monoclinic SiC (space group Cm, monoclinic)
functional: GGA-PBEsol
unit-cell volume (Z = 8): 172.4 Å³
volume per atom: 10.78 Å³

alpha-NaFeO2
functional: r²SCAN+U
unit cell volume (hexagonal axes): 127.4 Å³
number of formula units Z: 3

H2B2P2O7 (space group C2/c)
functional: r²SCAN
volume of the unit cell (52 atoms): 551.2 Å³

rock-salt SiTe
functional: rev-vdW-DF2
volume of the conventional unit cell: 196.8 Å³
number of formula units Z: 4

Ge4P5N3 (space group R3)
functional: PET-OMat-S (machine-learned potential)
cell volume V (hexagonal axes, 36 atoms): 529.6 Å³

Cu2SeS (space group R3m)
functional: r²SCAN+rVV10
volume of the conventional unit cell (hexagonal axes, 24 atoms): 434.6 Å³

NaHF2 (space group R-3m)
functional: r²SCAN
volume of the conventional unit cell (hexagonal axes): 139.4 Å³
number of formula units Z: 3

rhombohedral KAsO2 (space group R-3m, rhombohedral)
functional: RPBE
cell volume V (hexagonal axes): 186.5 Å³
number of atoms in the cell: 12

tetragonal La2YGa (space group P4/mmm, tetragonal)
functional: HSE12+SOC
conventional cell volume (4 atoms): 118.2 Å³
volume per atom: 29.55 Å³

Na2LaBiTeS3 (space group Pm)
functional: GGA-PBEsol
volume of the unit cell (Z = 1): 209.7 Å³

monoclinic GeSi3 (space group P2/m, monoclinic)
functional: GGA-PBE
volume of the conventional unit cell: 170.0 Å³
number of formula units Z: 2

cubic Mn4C (space group Pm-3m, cubic)
functional: BEEF-vdW
unit cell volume (Z = 1): 57.91 Å³

monoclinic Al2Ga3N3As2 (space group C2, monoclinic)
functional: SevenNet-0 (machine-learned potential)
unit cell volume (20 atoms): 310.0 Å³

tetragonal InSb (space group P4_2/mnm, tetragonal)
functional: r²SCAN+rVV10
unit cell volume (8 atoms): 293.0 Å³

B2 NiAl
functional: optB86b-vdW
cell volume V (2 atoms): 23.82 Å³

orthorhombic Cu2HgPbSe2Te2 (space group Fmm2, orthorhombic)
functional: LDA
volume of the unit cell (Z = 4): 859.5 Å³